{"formula": "H4NF-III", "xc": "SevenNet-0+D3(BJ) (machine-learned potential)", "unit cell volume (Z = 1) [Å³]": 32.57}
{"formula": "GaInAg2Au8", "sg": "C2/m", "xc": "DFT-r2SCAN", "volume of the conventional unit cell [Å³]": 423.5, "number of formula units Z": 2, "volume per atom [Å³]": 17.65}
{"formula": "Cu4PtEr", "sg": "F-43m", "xc": "PET-OMat-S (machine-learned potential)", "unit-cell volume (Z = 4) [Å³]": 345.6}
{"formula": "InAl3Ta2", "sg": "Fmmm", "xc": "r²SCAN+SOC", "unit cell volume [Å³]": 529.7, "number of formula units Z": 4, "volume per atom [Å³]": 22.07}